{"formula": "cesium sodium plutonium oxide (Cs4NaPu3O12)", "sg": "I4/m, no. 87", "xc": "r2SCAN+U", "net spin magnetisation including spin-orbit coupling [μB per formula unit]": 4.67}
{"formula": "manganese metasilicate (MnSiO3)", "sg": "P21/c, no. 14", "xc": "r2SCAN+U", "computed direct band gap [eV]": 3.30}